Computed values

Task: estimate the DFT (r2SCAN) result for LiEu(SO4)2 in P-4n2.
Answer: conduction-band effective mass 8.00 m_0